Computed values

formula & symmetry & method & result \\
\hline
tetragonal molybdenum chromium boride MoCrB₂ & I4₁md & MACE-MPA-0 (machine-learned potential) & cell volume V 149.7 Å³; number of formula units Z 4 \\
hexagonal As1 Au1 C2 Mo4 & P6̄m2 & HSE06 hybrid DFT & cell volume V 107.5 Å³; number of atoms in the cell 8; volume per atom 13.44 Å³ \\